Simulation summary

According to r2SCAN+rVV10, the cubic LaAlO₃(110)/cubic TaC(100) interface (remark: an idealized interface; this method failed its lab check) has an inverse areal capacitance of the interface with ions free to relax of -0.1 m²/F and an extra SiO₂-equivalent thickness with electronic and lattice screening of 0.0 Å.